First-principles data

We ran r²SCAN on MgCoGa (P4_122) and found that its ρ_calc is 5.80 g/cm³, its decomposition energy (negative if stable) is 28 meV atom⁻¹, its cohesive energy is 3.27 eV per atom and its electronic density of states at the Fermi level N(EF) is 0.39 per eV per atom.
We ran r2SCAN+U on Ba4Cu3O6(O2) (R3m) and found that its ρ_calc is 6.15 g/cm³ and its decomposition energy (negative if stable) is 64 meV atom⁻¹.